Calculations on InZn4Al2 (space group C2/m) with r2SCAN yield a density of electronic states g(E) within roughly 0.2 eV on either side of the Fermi level of 0.301 states/eV per atom.
With r2SCAN+SOC, we obtain for the Hf8C2N3(100) surface (space group C2/m) (10.5-Å-thick slab) a density of electronic states g(E) within roughly 0.2 eV on either side of the Fermi level of 0.539 states/eV per atom.
With LDA, we obtain for NbCo4Al (space group F-43m) ([001] axis strained uniaxially by -1.5%) a density of electronic states g(E) within roughly 0.2 eV on either side of the Fermi level of 1.164 states/eV per atom, a strain energy Es of 1.940 meV atom⁻¹ and a stress along the uniaxial loading direction (positive for tension) of -3.501 GPa.
Calculations on the NiAuSn4(001) surface (space group P21/c) (6.6-Å-thick slab) with HSE06 yield a density of electronic states g(E) within roughly 0.2 eV on either side of the Fermi level of 0.443 states/eV per atom.
With WC, we obtain for PtCu (space group P4/nmm) a density of electronic states g(E) within roughly 0.2 eV on either side of the Fermi level of 0.817 states/eV per atom and an average Fermi velocity of 4.265 10⁵ m/s.
With r2SCAN+SOC, we obtain for TiWPtAl3 (space group Amm2) ([010] axis strained uniaxially by -3%) a density of electronic states g(E) within roughly 0.2 eV on either side of the Fermi level of 0.285 states/eV per atom, a strain energy Es of 5.861 meV atom⁻¹ and a stress along the uniaxial loading direction (positive for tension) of -4.231 GPa.
With vdW-DF3-opt2, we obtain for Ca2Ni6SnC (space group R-3m) (remark: doubtful: the average over energy may be far from the value at the Fermi level itself, and can even change the other way) a density of electronic states g(E) within roughly 0.2 eV on either side of the Fermi level of 0.532 states/eV per atom.
With LDA, we obtain for RuAu (space group P4/nmm) a density of electronic states g(E) within roughly 0.2 eV on either side of the Fermi level of 0.818 states/eV per atom and an average Fermi velocity of 4.119 10⁵ m/s.
With SOGGA, we obtain for ScSiGe (space group Cmcm) (remark: doubtful) a density of electronic states g(E) within roughly 0.2 eV on either side of the Fermi level of 0.378 states/eV per atom.
Calculations on IrCo5Ni4 (space group P3m1) with r2SCAN yield a density of electronic states g(E) within roughly 0.2 eV on either side of the Fermi level of 0.821 states/eV per atom, a spin polarisation in the vicinity of the Fermi level of -58.32 % and a maximum atom-resolved spin moment of 1.999 μ_B.
With PBEsol, we obtain for V2B (space group I4/mcm) a density of electronic states g(E) within roughly 0.2 eV on either side of the Fermi level of 0.615 states/eV per atom.
With v2-sregTM, we obtain for TcF6 (space group R-3) a density of electronic states g(E) within roughly 0.2 eV on either side of the Fermi level of 1.716 states/eV per atom.